Computed values

CuTe2Cl (P21/c); r²SCAN+rVV10; volume of the conventional unit cell (Z = 4): 435.8 Å³